First-principles data

* Sc2Pd9Zn (space group P4/mmm): DFT-r2SCAN energy above hull (E_hull) 21 meV per atom, atomisation energy per atom 4.55 eV/atom, electronic density of states at the Fermi level N(E_F) 0.77 per eV per atom, Sommerfeld constant without mass enhancement 21.7 mJ/(mol K²), volumetric mass density 10.06 g cm⁻³
* orthorhombic Rh2Sb3Sr3 (space group No. 63): r²SCAN+rVV10 energy above hull (E_hull) 50 meV per atom, atomisation energy per atom 4.15 eV/atom, electronic density of states at the Fermi level N(E_F) 0.58 per eV per atom, Sommerfeld constant without mass enhancement 10.96 mJ/(mol K²), volumetric mass density 6.58 g cm⁻³, E_form (SOC) -0.913 eV/atom